When Ta2VCo3 (R-3m) is calculated with HSE12s, the volume of the unit cell (hexagonal axes, Z = 3) is 230.2 Å³.

When erbium orthovanadate (ErVO4) (I4_1/amd) is calculated with B3LYP, the volume of the unit cell is 318.5 Å³ and the number of formula units Z is 4.

When Ag9InSbBi (P3m1) is calculated with PBE, the volume of the unit cell (12 atoms) is 239.8 Å³.

When Ga5InP5As (P1) is calculated with PBEsol, the volume of the unit cell (Z = 1) is 257.9 Å³.